First-principles data

Calculations on cuprous oxide (I4₁/amd) with r2SCAN yield an average electronic permittivity ε_el of 14.07. When Cu2O (cubic, Pn-3m) is measured, the electronic permittivity is 6.5.
With DD-RSH-CAM, we obtain for a N-on-O substitution (N_{O}) in Ba₂Ca(BO₃)₂ (C2/m) (site 8j at 0.02 0.28 0.27) a (0/+) thermodynamic transition level above the valence band edge of 2.32 eV, a (0/+) thermodynamic transition level below the conduction band edge of 5.49 eV, a (-/0) thermodynamic transition level above the valence band edge of 4.39 eV and a (-/0) thermodynamic transition level below the conduction band edge of 3.43 eV.
With PBEsol, we obtain for RuRh₇ (Fm3̄m) a B_0 of 303 GPa.
With r2SCAN, we obtain for Ba2Zn3Ge5 (Ibam) a DOS at E_F of 0.28 per eV per atom.